LaNi2BiAs [No. 129]; r2SCAN meta-GGA; energy above hull 62 meV/atom; cohesive energy 4.35 eV/atom; states at Fermi level 0.39 per eV per atom; unenhanced Sommerfeld coefficient 4.60 mJ/(mol K²); density 9.17 g/cm³; formation energy with spin-orbit coupling -0.651 eV/atom